DFT results

r²SCAN gives YCu6Ge2 in #123 a unit cell volume (Z = 1) of 130.0 Å³ and a volume per atom of 14.44 Å³.
r²SCAN gives Na7Ca2Pd in #129 a cell volume V of 686.6 Å³, a number of atoms in the cell of 20 and a volume per atom of 34.33 Å³.
vdW-DF-cx gives IrPt3Ge2Si2 in #6 a unit cell volume of 125.0 Å³ and a number of formula units Z of 1.
PBE+U gives NiBiAsO5 in #2 a unit cell volume (16 atoms) of 218.4 Å³ and a volume per atom of 13.65 Å³.
MACE-MPA-0 (machine-learned potential) predicts that Hf3Zr3Zn2O2 in #8 has a unit cell volume (20 atoms) of 334.4 Å³.
r²SCAN predicts that VRu2Zn in #71 has a cell volume V of 105.9 Å³, a number of atoms in the cell of 8 and a volume per atom of 13.24 Å³.
OFR2 gives CoAu2Sn2 in #156 (remark: doubtful: it relaxed to a cell whose proportions differ from the given one's by over 8%) a unit-cell volume of 96.41 Å³, a number of atoms in the cell of 5 and a volume per atom of 19.28 Å³.
rVV10 predicts that TaSeS in Cm has a unit cell volume of 519.0 Å³ and a number of atoms in the cell of 24.